Computed values

crystal & space group & theory & result \\
\hline
Y2Cr2Si2C & C2/m & DFT-r2SCAN & elastic constant C46 8.4 GPa \\
Y3NiRu2 & P4/mmm & DFT-r2SCAN & elastic constant C11 204 GPa; elastic constant C12 60.9 GPa; elastic constant C13 62.9 GPa; elastic constant C33 190 GPa; elastic constant C44 38.3 GPa; elastic constant C66 39.9 GPa \\
orthorhombic PtSi3V12 & Pmmm, No. 47 & DFT-r2SCAN & elastic constant C11 353 GPa; elastic constant C12 139 GPa; elastic constant C13 149 GPa; elastic constant C22 380 GPa; elastic constant C23 128 GPa; elastic constant C33 374 GPa \\
hexagonal B2CaLaPd2Pt6 & P6/mmm, No. 191 & DFT-r2SCAN & elastic constant C11 287 GPa; elastic constant C12 126 GPa; elastic constant C13 111 GPa; elastic constant C33 311 GPa; elastic constant C44 51.7 GPa \\